Calculated properties

1. Ag4MnTe4 (space group I-42m, #121): r2SCAN+rVV10 average vibrational frequency of the silver atoms 88 cm⁻¹, average vibrational frequency of the manganese atoms 132 cm⁻¹, average vibrational frequency of the tellurium atoms 101 cm⁻¹
2. Sr2RhIrO8 (space group P-1, #2): r²SCAN average vibrational frequency of the strontium atoms 132 cm⁻¹, average vibrational frequency of the rhodium atoms 254 cm⁻¹, average vibrational frequency of the iridium atoms 199 cm⁻¹, average vibrational frequency of the oxygen atoms 429 cm⁻¹
3. SrMgGe (space group P4/nmm, #129): r²SCAN average vibrational frequency of the strontium atoms 101 cm⁻¹, average vibrational frequency of the magnesium atoms 224 cm⁻¹, average vibrational frequency of the germanium atoms 129 cm⁻¹
4. BaIrO3 (space group C2/c, #15): r²SCAN mean phonon frequency 279 cm⁻¹, equivalent Debye temperature for the first phonon frequency moment 535 K, largest gap in the vibrational density of states (VDOS) 38 cm⁻¹, E_ZPE 51.9 meV atom⁻¹, specific isochoric heat capacity cv at T = 298 K 0.275 kJ/(kg K) [experiment: BaIrO3 (3C): Debye temperature = 335 K (calorimetric, low-temperature specific heat)]
5. monoclinic K3YF6: r²SCAN average vibrational frequency of the potassium atoms 130 cm⁻¹, average vibrational frequency of the yttrium atoms 196 cm⁻¹, average vibrational frequency of the fluorine atoms 225 cm⁻¹
6. SnNbMoO6 (space group P4_2nm, #102): r2SCAN+U average vibrational frequency of the tin atoms 207 cm⁻¹, average vibrational frequency of the niobium atoms 237 cm⁻¹, average vibrational frequency of the molybdenum atoms 227 cm⁻¹, average vibrational frequency of the oxygen atoms 449 cm⁻¹